DFT results

We ran PET-MAD-S 1.6 (machine-learned potential) on orthorhombic Y₂ScBN₄ [Pmmm] and found that its formation energy is -0.80 eV/atom.
When rhombohedral lithium zinc nitride (Li₅Zn₂N₃) [R3m] is calculated with DFT-r2SCAN, the volume per atom is 9.9 Å^3/atom.
We ran r2SCAN+rVV10 on monoclinic Au-Zn-Bi compound AuZn₂Bi [P2₁/m] and found that its mass density is 11.06 g/cm³, its decomposition energy (negative if stable) is 27 meV/atom, its cohesive energy (E_coh) is 2.55 eV/atom and its density of states at the Fermi energy is 0.24 per eV per atom.
When Rh2ZnSn [P4/mmm] is calculated with DFT-r2SCAN, the bare plasma frequency ω_pl is 4.55 eV, the rms electron group velocity at E_F is 6.25 ×10⁵ m/s, the ρ_0 × λ is 16.6 ×10⁻¹⁶ Ω m², the minimum unscreened plasma frequency is 3.99 eV, the largest principal value of ω_p is 5.51 eV and the product of resistivity and electron mean free path along the most favourable axis is 11.1 ×10⁻¹⁶ Ω m².
We ran DFT-r2SCAN on a neutral vacant calcium site in orthorhombic Ca-Pd-Sn compound CaPdSn [Pnma] (Ca-rich) and found that its energy of formation with atoms fixed at their unrelaxed positions is 2.98 eV and its total moment difference (final − initial) is 0.0 μB.
We ran r2SCAN with HSE06 band edges on the scandium self-interstitial in orthorhombic calcium scandium sulfide (CaSc₂S₄) [Pnma] (in the growth that favours it most) (remark: further charges may be stable) and found that its E_form at the VBM (q = +3) is -1.71 eV, its E_form at the VBM (q = +2) is -0.18 eV and its E_form at the VBM (q = +1) is 1.68 eV.
We ran DFT-r2SCAN on the (100) facet of monoclinic Sn₂OF₅ [C2/m] (terminated by F over F and F) and found that its height of occupied surface states above the valence-band maximum (VBM) is 0.17 eV and its mean of the two principal surface stresses (tension positive) is 0.4 N/m.
When titanium trisulfide (101̄) on a sodium fluoride (100) substrate is calculated with r2SCAN+rVV10, the W_sep is 0.282 J m⁻², the minimum distance across the interface d_min is 2.80 Å and the interfacial dipole shift is 0.456 eV.